Sr2YCu2FeO7 [Ima2, No. 46]
functional: r²SCAN+U
distance to the convex hull: 7 meV/atom
D_calc: 5.51 g/cm3